DFT results

r²SCAN gives Ba5AgIn4 (P4/mmm, tetragonal) an intraband plasma frequency of 3.70 eV, a r.m.s. Fermi speed of 5.38 ×10⁵ m/s, a figure of merit ρ0λ of 20.9 ×10⁻¹⁶ Ω m², a smallest intraband plasma frequency of 3.02 eV, a maximum plasma energy ħω_p of 4.00 eV and a ρλ product along the best axis of 17.0 ×10⁻¹⁶ Ω m².
r²SCAN gives Ba2Au5Zn5 (Pmmm, orthorhombic) an intraband plasma frequency of 5.04 eV, a r.m.s. Fermi speed of 7.13 ×10⁵ m/s, a figure of merit ρ0λ of 16.0 ×10⁻¹⁶ Ω m², a smallest intraband plasma frequency of 3.82 eV, a maximum plasma energy ħω_p of 6.67 eV and a ρλ product along the best axis of 9.95 ×10⁻¹⁶ Ω m².
r²SCAN predicts that Sc5Rh4In (P4/mmm, tetragonal) has an intraband plasma frequency of 3.76 eV, a r.m.s. Fermi speed of 4.68 ×10⁵ m/s, a figure of merit ρ0λ of 18.1 ×10⁻¹⁶ Ω m², a smallest intraband plasma frequency of 3.58 eV, a maximum plasma energy ħω_p of 4.10 eV and a ρλ product along the best axis of 15.1 ×10⁻¹⁶ Ω m².
r²SCAN gives Sc6As3P2S (C2/m, monoclinic) an intraband plasma frequency of 3.41 eV, a r.m.s. Fermi speed of 7.07 ×10⁵ m/s, a figure of merit ρ0λ of 30.7 ×10⁻¹⁶ Ω m², a smallest intraband plasma frequency of 3.03 eV, a maximum plasma energy ħω_p of 3.65 eV and a ρλ product along the best axis of 27.2 ×10⁻¹⁶ Ω m².
r²SCAN+rVV10 gives TaNi2Te2S (P21/m, monoclinic) an intraband plasma frequency of 1.84 eV, a r.m.s. Fermi speed of 2.31 ×10⁵ m/s, a figure of merit ρ0λ of 35.6 ×10⁻¹⁶ Ω m², a smallest intraband plasma frequency of 1.25 eV, a maximum plasma energy ħω_p of 2.35 eV and a ρλ product along the best axis of 23.0 ×10⁻¹⁶ Ω m².
r²SCAN predicts that VCuGe2 (P4/nmm, tetragonal) has an intraband plasma frequency of 1.45 eV, a r.m.s. Fermi speed of 1.86 ×10⁵ m/s, a figure of merit ρ0λ of 56.9 ×10⁻¹⁶ Ω m², a smallest intraband plasma frequency of 1.39 eV, a maximum plasma energy ħω_p of 1.55 eV and a ρλ product along the best axis of 53.3 ×10⁻¹⁶ Ω m².
r²SCAN gives SrAuGa3 (I4mm, tetragonal) an intraband plasma frequency of 5.90 eV, a r.m.s. Fermi speed of 9.07 ×10⁵ m/s, a figure of merit ρ0λ of 13.2 ×10⁻¹⁶ Ω m², a smallest intraband plasma frequency of 5.36 eV, a maximum plasma energy ħω_p of 6.16 eV and a ρλ product along the best axis of 11.7 ×10⁻¹⁶ Ω m².
r²SCAN predicts that Ti4NbN (C2/c, monoclinic) has an intraband plasma frequency of 2.23 eV, a r.m.s. Fermi speed of 2.02 ×10⁵ m/s, a figure of merit ρ0λ of 21.7 ×10⁻¹⁶ Ω m², a smallest intraband plasma frequency of 2.02 eV, a maximum plasma energy ħω_p of 2.56 eV and a ρλ product along the best axis of 16.8 ×10⁻¹⁶ Ω m².
r²SCAN predicts that Ni14CuIn (Amm2, orthorhombic) has an intraband plasma frequency of 5.10 eV, a r.m.s. Fermi speed of 3.18 ×10⁵ m/s, a figure of merit ρ0λ of 8.42 ×10⁻¹⁶ Ω m², a smallest intraband plasma frequency of 4.83 eV, a maximum plasma energy ħω_p of 5.28 eV and a ρλ product along the best axis of 7.15 ×10⁻¹⁶ Ω m².
r²SCAN gives NiPtZn2 (Fm-3m, cubic) an intraband plasma frequency of 6.61 eV, a r.m.s. Fermi speed of 7.67 ×10⁵ m/s, a figure of merit ρ0λ of 9.96 ×10⁻¹⁶ Ω m² and a charge-current spin polarization Pj of 34 %.
r²SCAN gives Y2Pt3ZnSi4 (P-4m2) an intraband plasma frequency of 4.93 eV, a r.m.s. Fermi speed of 7.66 ×10⁵ m/s, a figure of merit ρ0λ of 16.1 ×10⁻¹⁶ Ω m², a smallest intraband plasma frequency of 2.97 eV, a maximum plasma energy ħω_p of 5.66 eV and a ρλ product along the best axis of 12.4 ×10⁻¹⁶ Ω m².
r²SCAN predicts that Y2NiIn8 (P4/mmm) has an intraband plasma frequency of 4.87 eV, a r.m.s. Fermi speed of 7.33 ×10⁵ m/s, a figure of merit ρ0λ of 16.3 ×10⁻¹⁶ Ω m², a smallest intraband plasma frequency of 3.59 eV, a maximum plasma energy ħω_p of 5.39 eV and a ρλ product along the best axis of 13.6 ×10⁻¹⁶ Ω m².
r²SCAN predicts that Ni5Ge3 (C2/c, monoclinic) has an intraband plasma frequency of 3.40 eV, a r.m.s. Fermi speed of 3.08 ×10⁵ m/s, a figure of merit ρ0λ of 14.4 ×10⁻¹⁶ Ω m², a smallest intraband plasma frequency of 3.12 eV, a maximum plasma energy ħω_p of 3.57 eV and a ρλ product along the best axis of 13.1 ×10⁻¹⁶ Ω m².
r²SCAN gives TiCuSiP (P4/nmm) an intraband plasma frequency of 3.05 eV, a r.m.s. Fermi speed of 4.79 ×10⁵ m/s, a figure of merit ρ0λ of 26.1 ×10⁻¹⁶ Ω m², a smallest intraband plasma frequency of 2.19 eV, a maximum plasma energy ħω_p of 3.40 eV and a ρλ product along the best axis of 22.1 ×10⁻¹⁶ Ω m².
r²SCAN predicts that Cu5Zn (C2/m, monoclinic) has an intraband plasma frequency of 8.46 eV, a r.m.s. Fermi speed of 10.8 ×10⁵ m/s, a figure of merit ρ0λ of 7.63 ×10⁻¹⁶ Ω m², a smallest intraband plasma frequency of 8.27 eV, a maximum plasma energy ħω_p of 8.58 eV and a ρλ product along the best axis of 7.47 ×10⁻¹⁶ Ω m².
r²SCAN gives Pt2Ga2Bi (I4/mmm, tetragonal) an intraband plasma frequency of 6.17 eV, a r.m.s. Fermi speed of 8.15 ×10⁵ m/s, a figure of merit ρ0λ of 11.0 ×10⁻¹⁶ Ω m², a smallest intraband plasma frequency of 4.77 eV, a maximum plasma energy ħω_p of 6.76 eV and a ρλ product along the best axis of 9.44 ×10⁻¹⁶ Ω m².
r²SCAN gives Mg2MoIr5B2 (P4/mbm, tetragonal) an intraband plasma frequency of 3.67 eV, a r.m.s. Fermi speed of 5.71 ×10⁵ m/s, a figure of merit ρ0λ of 21.7 ×10⁻¹⁶ Ω m², a smallest intraband plasma frequency of 2.86 eV, a maximum plasma energy ħω_p of 4.90 eV and a ρλ product along the best axis of 11.4 ×10⁻¹⁶ Ω m².
r²SCAN gives TiGeSb (P4/nmm, tetragonal) an intraband plasma frequency of 4.04 eV, a r.m.s. Fermi speed of 5.38 ×10⁵ m/s, a figure of merit ρ0λ of 17.2 ×10⁻¹⁶ Ω m², a smallest intraband plasma frequency of 2.34 eV, a maximum plasma energy ħω_p of 4.66 eV and a ρλ product along the best axis of 13.0 ×10⁻¹⁶ Ω m².
r²SCAN predicts that Nb2MoB2 (P4/mbm, tetragonal) has an intraband plasma frequency of 3.44 eV, a r.m.s. Fermi speed of 4.60 ×10⁵ m/s, a figure of merit ρ0λ of 20.6 ×10⁻¹⁶ Ω m², a smallest intraband plasma frequency of 3.17 eV, a maximum plasma energy ħω_p of 3.92 eV and a ρλ product along the best axis of 15.3 ×10⁻¹⁶ Ω m².
r²SCAN predicts that WPdPt4 (Pmmm, orthorhombic) has an intraband plasma frequency of 5.35 eV, a r.m.s. Fermi speed of 4.94 ×10⁵ m/s, a figure of merit ρ0λ of 9.25 ×10⁻¹⁶ Ω m², a smallest intraband plasma frequency of 3.25 eV, a maximum plasma energy ħω_p of 7.40 eV and a ρλ product along the best axis of 5.09 ×10⁻¹⁶ Ω m².
r²SCAN predicts that CeS2 (Pnma) has an intraband plasma frequency of 0.26 eV, a r.m.s. Fermi speed of 1.51 ×10⁵ m/s, a smallest intraband plasma frequency of 0.18 eV, a maximum plasma energy ħω_p of 0.33 eV, a ρλ product along the best axis of 957 ×10⁻¹⁶ Ω m² and a charge-current spin polarization Pj of 100 %.
r²SCAN gives PdSe2 (C2/m) an intraband plasma frequency of 3.09 eV, a r.m.s. Fermi speed of 3.87 ×10⁵ m/s, a figure of merit ρ0λ of 22.0 ×10⁻¹⁶ Ω m², a smallest intraband plasma frequency of 2.45 eV, a maximum plasma energy ħω_p of 3.62 eV and a ρλ product along the best axis of 15.8 ×10⁻¹⁶ Ω m².
r²SCAN predicts that EuO (Fm-3m) has an intraband plasma frequency of 1.34 eV, a r.m.s. Fermi speed of 1.56 ×10⁵ m/s, a figure of merit ρ0λ of 53.9 ×10⁻¹⁶ Ω m² and a charge-current spin polarization Pj of 3 %.
r²SCAN predicts that BaPd3Al2 (P6/mmm, hexagonal) has an intraband plasma frequency of 4.63 eV, a r.m.s. Fermi speed of 8.19 ×10⁵ m/s, a figure of merit ρ0λ of 21.2 ×10⁻¹⁶ Ω m², a smallest intraband plasma frequency of 2.36 eV, a maximum plasma energy ħω_p of 7.29 eV and a ρλ product along the best axis of 9.39 ×10⁻¹⁶ Ω m².